First-principles data

Calculations on rubidium bismuth double molybdate in Pccm with r2SCAN+rVV10 yield an E_form of -2.1 eV atom⁻¹.